formula; space group; functional; result
Lu₂MoO₆ (lutetium molybdenum oxide); I-42m, #121; r2SCAN; "C11 182 GPa; C12 128 GPa; C13 111 GPa; C33 236 GPa; C44 40.7 GPa; C66 99.7 GPa"
C₉H₁₄N₄O; P-1, #2; r2SCAN+rVV10; "C44 9.3 GPa; C55 11.5 GPa; C66 7.8 GPa; C14 -3.7 GPa; C15 6.5 GPa; C16 -2.9 GPa"
Mn-Cu-Ga compound MnCu₅Ga₂; P4/mmm, #123; r2SCAN; "C11 244 GPa; C12 37.8 GPa; C13 126 GPa; C33 158 GPa; C44 101 GPa; C66 4.6 GPa"
C₁₀H₁₀BrO₅P; P-1, #2; r2SCAN+rVV10; "C11 63.1 GPa; C12 11.4 GPa; C13 21.7 GPa; C22 17.7 GPa; C23 12.2 GPa; C33 25.5 GPa"
Sc-Pd-Bi compound Sc₂Pd₂Bi; P4/mbm, #127; r2SCAN; "C11 147 GPa; C12 83.2 GPa; C13 76.9 GPa; C33 141 GPa; C44 33.7 GPa; C66 31.3 GPa"
Ca-Ag-Bi compound CaAgBi₂; P4/nmm, #129; r2SCAN+rVV10; "C11 81.2 GPa; C12 44.5 GPa; C13 34.9 GPa; C33 61.5 GPa; C44 14.5 GPa; C66 27.2 GPa"
AuSc6Se5; C2/m; r2SCAN; "C11 141 GPa; C12 42.1 GPa; C13 53.9 GPa; C22 141 GPa; C23 55.0 GPa; C33 127 GPa"
Bi2GeO5; Cmc21; r2SCAN; "C11 136 GPa; C12 64.1 GPa; C13 34.0 GPa; C22 127 GPa; C23 18.2 GPa; C33 119 GPa"